First-principles data

When B5CN4 in No. 82 is calculated with PBEsol with the coupling to phonons, the Sommerfeld coefficient is 9.45 mJ/(mol K²).